KNa5As2 (Immm) | MACE-MPA-0 (machine-learned potential) | cell volume 503.6 Å³ | number of formula units Z 2 | volume per atom 31.47 Å³
β-germanium telluride | r2SCAN+rVV10 | cell volume (8 atoms) 209.4 Å³
Gd3YMo6O24 (P1) | r2SCAN meta-GGA | unit cell volume 464.4 Å³ | number of atoms in the cell 34
C12H24As2Te2 (P-1) | r2SCAN+D3(BJ) | volume of the unit cell (40 atoms) 421.1 Å³
In2ZnN (Cmcm) | DFT (PBEsol) | unit cell volume 266.5 Å³ | number of formula units Z 4 | volume per atom 16.66 Å³
TlCoCl3 (Pnma) | r2SCAN+U | cell volume V 470.0 Å³ | number of formula units Z 4
thortveitite-type calcium pyroarsenate | r2SCAN meta-GGA | volume of the conventional unit cell 316.8 Å³ | number of formula units Z 2
K2HfSe3 (Cmc21) | DFT (PBE) | unit cell volume (Z = 4) 802.6 Å³ | volume per atom 33.44 Å³
NbMo3N4 (P-6m2) | PET-OMat-S (machine-learned potential) | cell volume V 82.64 Å³ | number of formula units Z 1
Hf3VGeBi (P4/nmm) | r2SCAN+rVV10 | conventional cell volume 249.5 Å³ | number of formula units Z 2
NbSiSb (P4/nmm) | r2SCAN meta-GGA | unit cell volume (6 atoms) 109.7 Å³
Rh7Sn3H2 (Cmmm) | r2SCAN meta-GGA | unit cell volume 317.5 Å³ | number of atoms in the cell 24
Cl3F (Cmc21) | r2SCAN+D3(BJ) | cell volume V 385.6 Å³ | number of atoms in the cell 16
Ga2Al3Sb5 (Cm) | SevenNet-l3i5 (machine-learned potential) | unit cell volume 599.8 Å³ | number of formula units Z 2
TaNi6Cu (P-6m2) | SCAN+rVV10 | unit-cell volume 89.10 Å³ | number of atoms in the cell 8
Tl2SrPbI6 (C2/m) | DFT (PBEsol) | unit cell volume (Z = 2) 808.5 Å³
AgScP2S6 (P-31c) | HSE06+D3 | cell volume V (20 atoms) 404.0 Å³
In2V2Te5 (P-3m1) | r2SCAN+rVV10 | unit cell volume (Z = 8) 2193 Å³
Mg2CdSe3 (Cc) | r2SCAN+rVV10 | unit cell volume 642.2 Å³ | number of atoms in the cell 24
La4BiSb (I4mm) | DFT (PBE) | cell volume 403.9 Å³ | number of formula units Z 2 | volume per atom 33.66 Å³
ZnN4H8Cl2 (C2/m) | r2SCAN+rVV10 | volume of the conventional unit cell (30 atoms) 275.1 Å³
Ca2PbTe3 (Immm) | HSE06 hybrid DFT | volume of the unit cell 400.3 Å³ | number of atoms in the cell 12
TiNiSi2 (P4/mmm) | DFT (PBE) | cell volume 51.39 Å³ | number of atoms in the cell 4
MnInTaO6 (P42nm) | r2SCAN+U | unit cell volume (Z = 2) 201.8 Å³